{"compound": "Ra2AcSbO6", "space_group": "R-3", "method": "DFT-r2SCAN", "radium electric field gradient (V_zz) [×10²¹ V/m²]": 3.89, "η_Q(Ra)": 0.00, "actinium electric field gradient (V_zz) [×10²¹ V/m²]": 5.45, "η_Q(Ac)": 0.00, "antimony electric field gradient (V_zz) [×10²¹ V/m²]": 0.046, "η_Q(Sb)": 0.00}
{"compound": "RbClO3", "space_group": "R3m", "method": "DFT-r2SCAN", "pressure coefficient of the band gap dE_g/dP [meV/GPa]": -90.9, "calculated slope of E_g versus the natural logarithm of volume [eV]": 1.76, "calculated dE_g^dir/d ln V [eV]": 1.76, "bulk modulus −V(∂P/∂V) [GPa]": 19.4}
{"compound": "(0 0 1) Cu3Ga surface", "space_group": "Pmmn", "method": "DFT-r2SCAN", "γ_surf [J/m²]": 1.2}
{"compound": "FeNiSbAs", "space_group": "P21/m", "method": "DFT-r2SCAN", "shear modulus of elasticity [GPa]": 56, "Young's modulus E [GPa]": 141}
{"compound": "NiGaV3Se8", "space_group": "R3m", "method": "DFT-r2SCAN", "magnitude of C_Q(Ga) [MHz]": 1.38, "frequency of the uppermost Ga NQR line [MHz]": 0.692, "vanadium electric field gradient (V_zz) [×10²¹ V/m²]": -1.76, "η_Q(V)": 0.86, "magnitude of C_Q(V) [MHz]": 2.21, "frequency of the uppermost V NQR line [MHz]": 0.437}
{"compound": "Lu15YO24", "space_group": "C2", "method": "DFT-r2SCAN", "largest thickness-shear coupling k² [%]": 0.0, "maximum clamped-film piezoelectric constant e_31,f [C/m²]": 0.02, "maximum piezoelectric energy-harvesting figure of merit (FOM) [GPa]": 0}
{"compound": "Ga2Al3N3P2", "space_group": "R3m", "method": "SCAN", "electronic DOS in a window of about ±0.2 eV centered on the Fermi energy [states/eV per atom]": 0.052}
{"compound": "(1 0 -1) Na5InS4 surface", "space_group": "P21/m", "method": "DFT-r2SCAN", "γ_surf [J/m²]": 0.3}
{"compound": "PtCu4Au2", "space_group": "I4/mmm", "method": "DFT-r2SCAN", "unscreened intraband plasma energy [eV]": 5.75, "lowest principal unscreened plasma frequency [eV]": 5.63, "−ε_1/ε_2 at 633 nm": 0.63, "α_s (opaque sample) [%]": 32, "VLT (10 nm film) [%]": 30, "hyperbolic bandwidth [eV]": 0.00}
{"compound": "L21 Ni2TiSn", "method": "DFT-HSE06", "total magnetic moment per atom [μB per atom]": 0.0}
{"compound": "YPt3Ga2", "space_group": "P63/mmc", "method": "DFT-r2SCAN", "remark": "metallic, and in good metals electrons carry most of the heat", "Pugh ratio (K/G)": 2.55, "longitudinal sound velocity v_L [km s⁻¹]": 4.22, "transverse sound velocity [km s⁻¹]": 2.14, "average speed of sound [km s⁻¹]": 2.40, "θ_D [K]": 277, "κ_min [W/m·K]": 0.71}
{"compound": "CrRh5Ga4", "space_group": "Pmmm", "method": "DFT-r2SCAN", "formation energy from the elements [eV per atom]": -0.6}
{"compound": "(1 0 0) GdV2Al20 surface", "space_group": "Fd-3m", "system": "terminated by Gd (out of GdAl4) over 4 Al and, on the other side, terminated by 2 Al over 4 Al (out of GdAl4) and 2 Al", "method": "DFT-r2SCAN", "average surface formation energy [J/m²]": 1.23, "azimuthally averaged mean surface stress (tensile > 0) [N/m]": 2.5}
{"compound": "Ni2Pd2Au", "space_group": "P4/mmm", "method": "DFT-r2SCAN", "remark": "the magnetic order is undecided", "total magnetic moment per atom [μB per atom]": 0.4}
{"compound": "Sr2CoRhIn4", "space_group": "Amm2", "method": "r²SCAN + spin-orbit coupling", "spin-only saturation magnetization μ₀M_s [T]": 0.08}
{"compound": "RaP2O6", "space_group": "P-31m", "system": "with the lattice vectors of RaAs2O6", "method": "DFT-PBEsol", "frequency of the lowest Γ-point optical mode (negative values denote imaginary frequencies) [cm^-1]": 76.88, "relative permittivity ε_r (electronic contribution, averaged over directions)": 3.447, "polarization-averaged long-wavelength refractive index": 1.857, "double refraction (n_e − n_o)": -0.105}
{"compound": "Cr3NiB6", "space_group": "Amm2", "method": "DFT-r2SCAN", "formation energy from the elements [eV per atom]": -0.3}
{"compound": "Sc3CoIn", "space_group": "P63/mmc", "method": "DFT-r2SCAN", "cell volume per atom [Å3/atom]": 21}
{"compound": "Ba2SrSeO6", "space_group": "Fm-3m", "system": "K substituting for Ba (K_Ba)", "method": "r²SCAN with HSE06 band edges", "remark": "further charges may be stable", "number of unpaired spins in charge state 0": 1, "number of unpaired spins in charge state -1": 0.00}
{"compound": "hexagonal TbInO3", "space_group": "P63cm", "method": "DFT-HSE06", "ε_∞": 3.84, "optical refractive index": 1.96, "linear birefringence": 0.030, "below-gap reflectance": 0.105, "electronic contribution to the polarizability [Å³ per formula unit]": 8.19}
{"compound": "a-GeSiSbSeS (atomic ratio Ge:Si:Sb:Se:S = 14:20:10:10.1:45.9)", "method": "DFT-HSE06", "remark": "a learned potential made the glass", "calculated energy gap excluding band tails [eV]": 2.407}
{"compound": "CeRhAsN", "space_group": "P4/nmm", "method": "DFT-r2SCAN", "unscreened intraband plasma energy [eV]": 2.49, "lowest principal unscreened plasma frequency [eV]": 0.75, "lowest plasmon energy [eV]": 15.11, "α_s (opaque sample) [%]": 54, "VLT (10 nm film) [%]": 28, "hyperbolic bandwidth [eV]": 0.02}
{"compound": "Na4CoO4", "space_group": "P-1", "method": "r²SCAN+U", "largest magnetic moment from the spin density integrated over an atomic sphere [μB]": 2.99}
{"compound": "Sr6PtAu2", "space_group": "Pnnm", "method": "DFT-r2SCAN", "formation energy from the elements [eV per atom]": -0.6}